melt-quenched amorphous Sb21S79
functional: r²SCAN+rVV10
remark: a learned potential made the glass
density d: 3.12 g/cm³

hexagonal MnInO3 in P63/mmc, no. 194, Mn 2p3/2 core level
functional: r²SCAN+U
binding energy EB (E_VBM = 0): 642.15 eV

hexagonal ZrSe2 in P63mc, no. 186
functional: HSE06 + SOC
intrinsic carrier concentration at 600 K: 1.9e+16 cm⁻³
intrinsic carrier concentration at 900 K: 7.3e+17 cm⁻³

monoclinic La3Zn4Si2 in C2/m, no. 12
functional: r²SCAN
number of 5d electrons per lanthanum atom in filled states: 2.5
DOS-weighted average of E − EF over occupied La 5d states: -1.88 eV
number of 4f electrons per lanthanum atom in filled states: 0.1
DOS-weighted average of E − EF over occupied La 4f states: -1.51 eV
number of 3d electrons per zinc atom in filled states: 9.9
DOS-weighted average of E − EF over occupied Zn 3d states: -7.31 eV

Be16Si16BiAs31 in C2
functional: r²SCAN
largest principal effective mass of holes: 0.73 m_e
vertical energy spacing from the valence band edge to the next band below: 0.05 eV
minimum splitting between the top two valence bands near the VBM: 0.01 eV
depth of the highest opposite-spin valence state below the valence band maximum: 0.00 eV

tetragonal Ti3Pt4Bi2Sb2 in I-42m, no. 121, (101) surface, terminated by Pt over Sb, from the bulk band edges
functional: HSE
surface ionization energy: 4.8 eV

hexagonal Hg3S2Se in P63mc, no. 186
functional: r²SCAN
unit-cell edge length a: 4.257 Å
cell length c: 20.91 Å
ρ_calc: 7.540 g/cm³
mean NN distance: 2.591 Å
minimum first-shell distance around S: 2.568 Å
first-shell S bond distance (max.): 2.587 Å

film of Sb(0001) on K2NiF4-structured Sr2TiO4(001)
functional: r²SCAN+rVV10 with HSE06 band edges
n-SBH: 2.58 eV

orthorhombic PdAuCuIn in Pmmm, no. 47
functional: TPSS
formation enthalpy: -0.3 eV atom⁻¹

hexagonal Ti4InC2Se in P-6m2, no. 187
functional: r²SCAN
modulus of rigidity: 114 GPa
Young's modulus: 273 GPa
Poisson's coefficient ν: 0.20
ρ_calc: 5.96 g/cm³
bulk modulus: 149 GPa
universal anisotropic index: 0.02

hexagonal Zr3MnAl3Ge2 in P-62m, no. 189
functional: r²SCAN + SOC
magnetocrystalline anisotropy constant: 0.054 MJ/m³
magnetocrystalline anisotropy (MCA): 0.052 meV per magnetic atom

orthorhombic TiAs2 in Pnma, no. 62
functional: r²SCAN
maximum ρλ over the transport axes: 102 ×10⁻¹⁶ Ω m²

tetragonal LaNiPdAs2 in I-4m2, no. 119
functional: MACE-MPA-0 (machine-learned potential)
frequency of the lowest Γ-point optical mode (negative values denote imaginary frequencies): -31.93 cm^-1

Cmc21 WP2(021) on P4/nmm CuMnAs(100)
functional: r²SCAN+rVV10
work of separation W_sep: 1.68 J/m^2
minimum interfacial distance: 2.27 Å
work function difference (WP2 minus CuMnAs): 0.84 eV

triclinic KMnCr2O8 in P-1, no. 2
functional: r²SCAN+U
energy separation to the next valence band of the same spin: 0.75 eV

YAsOSe2 in P4/nmm
functional: r²SCAN+rVV10
conduction-band density-of-states effective mass: 1.3 m_e
electron effective density of states (Nc) at 300 K: 3.6e+19 cm⁻³
energy of the next conduction band above the lowest one: 0.00 eV
hole effective mass: 0.047 m_e
valence band DOS mass: 0.49 m_e
valence-band effective DOS at 300 K: 8.6e+18 cm⁻³